Simulation summary

body-centered cubic metallic silver by rSCAN -> volume of the unit cell (2 atoms) 34.77 Å³, volume per atom 17.39 Å³
vanadium tin selenide (VSn4Se10) [No. 164] by rVV10 -> conventional cell volume (Z = 1) 387.8 Å³, volume per atom 25.85 Å³